Computed values

crystal & space group & theory & result & experiment \\
\hline
ScZr4TiSi4 & P4/m & DFT (r2SCAN) & energy above hull 28 meV/atom; cohesive energy 5.90 eV/atom; states at Fermi level 0.56 per eV per atom; unenhanced Sommerfeld coefficient 13.1 mJ/(mol K²); density 5.18 g/cm³ & - \\
La4Y3In4 & Immm & DFT (r2SCAN) & energy above hull 79 meV/atom; cohesive energy 3.89 eV/atom; states at Fermi level 0.78 per eV per atom; unenhanced Sommerfeld coefficient 20.4 mJ/(mol K²); density 6.17 g/cm³ & - \\
Co2ZrSn & P63/mmc & DFT (r2SCAN) & energy above hull 85 meV/atom; cohesive energy 4.91 eV/atom; states at Fermi level 0.48 per eV per atom; unenhanced Sommerfeld coefficient 4.52 mJ/(mol K²); density 8.38 g/cm³; formation energy with spin-orbit coupling -0.311 eV/atom & Co2ZrSn (AlCu2Mn type, Fm-3m): density 8.99 g/cm³ (X-ray density) \\
Sc4Ni3Ir & Pmmm & DFT (r2SCAN) & energy above hull 9 meV/atom; cohesive energy 5.29 eV/atom; states at Fermi level 0.59 per eV per atom; unenhanced Sommerfeld coefficient 11.04 mJ/(mol K²); density 7.16 g/cm³; formation energy with spin-orbit coupling -0.632 eV/atom & - \\